First-principles data

- LaZnGe (Cmcm): HSE volume of the conventional unit cell 279.0 Å³, number of atoms in the cell 12
- SnPb2Mg3Se6 (C2/m): PET-OMat-S (machine-learned potential) volume of the conventional unit cell (Z = 2) 602.4 Å³
- NaSr2N (P-3m1): r²SCAN volume of the conventional unit cell 128.7 Å³, number of atoms in the cell 4
- MnCoFe4O8 (F-43m): SevenNet-0 (machine-learned potential) volume of the conventional unit cell 639.3 Å³, number of atoms in the cell 56, volume per atom 11.42 Å³
- RaGd2PdO5 (P4/mbm): r²SCAN volume of the conventional unit cell 262.1 Å³, number of formula units Z 2
- CuNiRh2F12 (P-1): PET-OMat-S (machine-learned potential) volume of the conventional unit cell (Z = 1) 199.6 Å³
- B19 TiPd (Pmma): LAK volume of the conventional unit cell 65.36 Å³, number of atoms in the cell 4, volume per atom 16.34 Å³
- PtNiGeSi (Pmn21): GGA-PBEsol volume of the conventional unit cell (Z = 2) 112.9 Å³